compound  symmetry  theory  result
rock-salt GeC  Fm-3m  rSCAN  unit cell volume (8 atoms) 81.06 Å³
Fr2KAlCl6  Fm-3m  DFT (r2SCAN)  unit cell volume (Z = 4) 1224 Å³; volume per atom 30.59 Å³
Sr3PbAl2Sb2O12  P-4m2  DFT (r2SCAN)  unit cell volume 236.2 Å³; number of atoms in the cell 20
TiGeTe  P4/nmm  DFT-PBEsol  unit cell volume 112.6 Å³; number of atoms in the cell 6
Ga5AlP2NAs3  Pm  DFT-PBEsol  unit cell volume (12 atoms) 236.3 Å³
Sr4N4ClF  C2  SevenNet-l3i5 (machine-learned potential)  unit cell volume 402.2 Å³; number of formula units Z 2; volume per atom 20.11 Å³
ZrSi4C5  R3m  DFT-PBE  unit cell volume (hexagonal axes, Z = 3) 347.9 Å³; volume per atom 11.60 Å³
RbKHgP  P63mc  rVV10  unit cell volume 258.0 Å³; number of formula units Z 2
CoCu4  R-3m  PET-OMat-S (machine-learned potential)  unit cell volume (hexagonal axes) 173.9 Å³; number of atoms in the cell 15
B4SbAs3  P-43m  DFT (LDA)  unit cell volume (8 atoms) 114.0 Å³
Fr2RbNbF6  Fm-3m  DFT (r2SCAN)  unit cell volume (40 atoms) 866.4 Å³; volume per atom 21.66 Å³
Ti3Au2NiInAl2  Amm2  optPBE-vdW  unit cell volume 300.7 Å³; number of atoms in the cell 18; volume per atom 16.71 Å³
MgZrIrIn  F-43m  BLYP  unit cell volume 305.1 Å³; number of formula units Z 4
TaRhCoZn  I-4m2  DFT-PBEsol  unit cell volume 107.4 Å³; number of formula units Z 2
titanium monoxide  P-62m  PET-MAD-S 1.6 (machine-learned potential)  unit cell volume (Z = 3) 61.63 Å³
TiWRuAl  F-43m  PET-MAD-S 1.6 (machine-learned potential)  unit cell volume (16 atoms) 237.6 Å³
Au5Al  Pmmn  DFT-PBEsol  unit cell volume (12 atoms) 199.4 Å³
MoW3Cr9  R3m  DFT (r2SCAN)  unit cell volume (hexagonal axes) 501.3 Å³; number of atoms in the cell 39; volume per atom 12.85 Å³
BaCaTe2  R3m  DFT (r2SCAN)  unit cell volume (hexagonal axes) 456.2 Å³; number of atoms in the cell 12
Si9Sb  R3m  r²SCAN+rVV10  unit cell volume (hexagonal axes) 1299 Å³; number of formula units Z 6; volume per atom 21.65 Å³
KRh2Sb2  I4/mmm  r²SCAN+rVV10  unit cell volume (10 atoms) 245.6 Å³
YInHfTe5  I4mm  r²SCAN+rVV10  unit cell volume 466.4 Å³; number of atoms in the cell 16
CdZn5STe3Se2  Cm  rev-vdW-DF2  unit cell volume 641.2 Å³; number of formula units Z 2; volume per atom 26.72 Å³
rhombohedral BaTiO3  R3m  DFT-PBEsol  unit cell volume (hexagonal axes, Z = 3) 191.9 Å³; volume per atom 12.80 Å³